Calculated properties

| crystal | symmetry | functional | remark | result |
|---|---|---|---|---|
| orthorhombic Sc₅HfAl₆ | Immm | DFT-r2SCAN | - | conventional cell volume (24 atoms) 455.5 Å³; volume per atom 18.98 Å³ |
| orthorhombic Y₃PtO | Cmcm | DFT-r2SCAN | - | conventional cell volume 414.0 Å³; number of atoms in the cell 20 |
| AgSnTeSe | R3m | MACE-MPA-0 (machine-learned potential) | - | conventional cell volume (hexagonal axes) 313.2 Å³; number of atoms in the cell 12 |
| sellaite (magnesium fluoride) | - | PET-MAD-S 1.6+D3(BJ) (machine-learned potential) | - | conventional cell volume 64.16 Å³; number of formula units Z 2 |
| tetragonal SrAg₃Si | P4/nmm | DFT-PBEsol | - | conventional cell volume (Z = 2) 210.8 Å³ |
| La5Sn3Cl | P63/mcm | MACE-MPA-0 (machine-learned potential) | - | conventional cell volume (18 atoms) 561.3 Å³; volume per atom 31.18 Å³ |
| gamma-copper(I) bromide | F4̄3m | PET-OMAD-S (machine-learned potential) | - | conventional cell volume 174.4 Å³; number of atoms in the cell 8 |
| monoclinic YGa₂Al₃N₆ | Cm | PET-MAD-S 1.6 (machine-learned potential) | - | conventional cell volume 284.6 Å³; number of formula units Z 2 |
| Hg4SnPb3S4 | P3m1 | SCAN+rVV10 | - | conventional cell volume (12 atoms) 326.7 Å³; volume per atom 27.23 Å³ |
| monoclinic ordered W₀.₂₅Mo₀.₇₅Re | Pm | DFT-r2SCAN | - | conventional cell volume (16 atoms) 245.4 Å³; volume per atom 15.34 Å³ |
| TiVO4 | P-421m | r2SCAN+U | - | conventional cell volume (12 atoms) 121.6 Å³ |
| monoclinic Y₂Au₃Ga₂ | C2/m | DFT-r2SCAN | - | conventional cell volume (Z = 2) 280.0 Å³; volume per atom 20.00 Å³ |
| hexagonal MnAgP | P6̄2m | MACE-MPA-0 (machine-learned potential) | not the ground state | conventional cell volume (9 atoms) 148.0 Å³ |
| rhombohedral MgSn₂Zn₂O₅ | R3m | DFT-PBEsol | - | conventional cell volume (hexagonal axes, 30 atoms) 421.4 Å³ |
| TiNbAl6 | Cmmm | DFT-PBE | - | conventional cell volume 255.8 Å³; number of formula units Z 2 |
| WMo2Se4Te2 | P-6m2 | SCAN+rVV10 | - | conventional cell volume (9 atoms) 204.9 Å³ |